First-principles data

r2SCAN meta-GGA gives PrCo2B2 in I4/mmm a resistivity times mean free path along worst axis of 15.8 ×10⁻¹⁶ Ω m².

r2SCAN+U gives olivine-type CaMnGeO4 a volume of 13 Å³/atom.

Measurements on unstrained Ge1 Mg2 O4 (orthorhombic, Pnma) find a density of 4.02 g/cm³. HSE06 hybrid DFT gives Ge1 Mg2 O4 in I-42d (-3% biaxial strain in the (001) plane) a lattice constant a of 6.891 Å, a lattice constant c of 6.966 Å, a density of 3.720 g/cm³, a mean distance to the nearest neighbour of 1.810 Å, a shortest distance from Ge to its first shell of neighbours of 1.752 Å and a longest distance from Ge to its first shell of neighbours of 1.752 Å.

HSE06+D3(BJ) predicts that Br1 Cl1 I1 Y1 in P-1 (+1% uniaxial strain along [010], other dimensions held) has a computed smallest direct gap of 3.683 eV and a hole mass (harmonic mean over directions) of 3.767 m_e.

GGA-PBEsol predicts that the copper indium aluminum sulfide CuIn4AlS8 in P-42m (remark: doubtful) has a static dielectric constant of 11.

GGA-PBEsol predicts that LuHfTaO6 in P42nm has a formation energy of -3.3 eV/atom.

r2SCAN+rVV10 gives the Cr3C(010)/tetragonal BaTiO3(110) interface a shortest distance across of 1.81 Å and an interface dipole of 1.06 eV.

r2SCAN+rVV10 gives the rubidium calcium protactinium sulfide Rb2CaPaS4 in P2/m a band centre from the valence band top (filled shells, S 3p) of -3.23 eV.

r2SCAN meta-GGA gives Sn on β-Ga2O3(-201) an interface energy of 0.95 J/m².

HSE06 hybrid DFT gives CaCr2HfO6 in R3 a computed band gap of 4.6 eV.

r2SCAN meta-GGA gives Na2LiAu3 in P63/mmc a nearest neighbours (Li–Au) of 2.69 Å and a nearest neighbours (Na–Na) of 3.11 Å.

DFT-LDA gives Ag1 B2 Cu1 Se4 in I-4 a formation energy of -0.1 eV/atom.

HSE06 hybrid DFT predicts that a neutral Ga interstitial (Ga_i) in chromium gallium titanium selenide Cr3GaTiSe8 in R3m (26-atom cell, from the pure elements) (remark: doubtful: it includes the strain energy of another functional's geometry) has a formation energy of 0.9 eV.

r2SCAN+rVV10 with HSE06 band edges gives a Pt vacancy (V_Pt) in antifluorite K2PtCl6 a zero phonon line (electron capture at charge +1) of 1.72 eV and a classical barrier to nonradiative capture (electron capture at charge +1) of 0.04 eV.

r2SCAN + SOC predicts that Nb2MnGa3 in R-3m has an orbital moments (spins along a, Nb) of -0.002 μB and an orbital moments (spins along [0.50 1 0.01], Nb) of -0.004 μB.

r2SCAN+rVV10 predicts that the Bi2O3(10-1)/Cs2O(0001) interface has a work of separation of 0.234 J/m², a shortest distance across of 3.19 Å and an interface dipole of 0.983 eV.

r2SCAN+rVV10 gives Na2Pb3PaSe6 in C2/m an energy above hull of 11 meV/atom, a cohesive energy of 4.00 eV/atom, a density of 6.87 g/cm³ and a formation energy with spin-orbit coupling of -1.055 eV/atom.

r2SCAN meta-GGA gives Hf2 O9 P2 in Cmce (at 600 K) a lattice thermal conductivity within one 100 nm grain (a) of 3.0 W/(m K), a lattice thermal conductivity within one 100 nm grain (b) of 2.2 W/(m K) and a lattice thermal conductivity within one 100 nm grain (c) of 2.3 W/(m K).

r2SCAN + SOC predicts that Ag1 In1 O5 Se1 in C2/c (remark: The undoped crystal's own electrons and holes change the coefficient by 10 μV/K or more up to 10¹⁹ per cm³ at 900 K, and the second set's often at heavier doping and lower temperature too. Those values, of which some even have their sign reversed, hang on the gap, and on giving electrons and holes the same relaxation time. r2SCAN usually makes a gap too narrow. HSE06 gives these bands a gap of 2.26 eV) has a undoped Seebeck coefficient (600 K) of -825 μV/K and a undoped Seebeck coefficient (900 K) of -573 μV/K.

r2SCAN+U predicts that Tl2CdUBr8 in P2/m has an electron density of states mass of 8.2 m_e, an effective density of conduction states at 300 K of 5.9e+20 per cm³, a distance to the next conduction band of its spin of 0.00 eV, a distance to the conduction bottom of the other spin of 1.01 eV, a hole mass of 3.2 m_e and a hole density of states mass of 2.7 m_e.

HSE06 hybrid DFT gives Se3 Si1 Y4 in I4/mmm a computed band gap of 0.0 eV.

r2SCAN meta-GGA predicts that a neutral Fe vacancy in L12 Fe3Ga in Pm-3m (Fe-rich) has a formation energy of 1.7 eV.

r2SCAN meta-GGA predicts that the indium aluminum antimonide In6AlSb7 in R3m has a lowest optical phonon at the zone centre (negative if imaginary) of 21.39 cm⁻¹, a mean lattice thermal conductivity at 300 K of 11.37 W/(m K), a lattice thermal conductivity across the c axis at 300 K of 12.44 W/(m K), a lattice thermal conductivity along the c axis at 300 K of 9.231 W/(m K) and a mean lattice thermal conductivity at 300 K with a single isotope of each element of 11.44 W/(m K).

vdW-DF-C09 predicts that a neutral O vacancy (V_O) (site 3 of 4) in calcium copper tungsten oxide CaCuW2O8 in P-1 (36-atom cell) has a computed widest gap near the Fermi level of 1.159 eV and a computed gap between filled and empty levels of 0.037 eV.

HSE06 hybrid DFT gives the lanthanum tantalum oxide LaTaO4 in C2/c a computed least direct gap of 5.87 eV and a computed band gap with spin-orbit coupling of 5.69 eV.

r2SCAN meta-GGA gives O8 P2 Sn1 Sr1 Zn1 in P-1 (remark: without LO-TO splitting) a highest zone-center phonon frequency of 1145 cm-1.

r2SCAN meta-GGA gives the Nb-Al-Co compound NbAlCo in P63/mmc a bulk modulus of 191 GPa.

r2SCAN+U gives inverse spinel CuGa2O4 in P4122 a net magnetic moment of 0.0 μB/atom.

r2SCAN meta-GGA gives CuMg2(PO4)2 in P-1 (at 600 K) a frequency below which heat is carried in 100 nm grains (50%) of 101 cm-1 and a frequency below which heat is carried in 100 nm grains (90%) of 263 cm-1.

PET-OMat-S (machine-learned potential) gives PdCuZnAl in F-43m (remark: without LO-TO splitting) a highest zone-center phonon frequency of 252 cm-1.

r2SCAN+rVV10 predicts that Ag1 In2 Sb1 Te2 in Cmc21 (remark: may be too low, without LO-TO splitting) has a highest phonon frequency of 193 cm-1.

r2SCAN meta-GGA gives Pd4AuBi2 in C2/m a plasma frequency of 4.36 eV, a rms Fermi velocity of 5.53 ×10⁵ m/s, a resistivity times mean free path of 14.9 ×10⁻¹⁶ Ω m², a lowest plasma frequency of 3.39 eV, a highest plasma frequency of 4.82 eV and a resistivity times mean free path along best axis of 12.6 ×10⁻¹⁶ Ω m².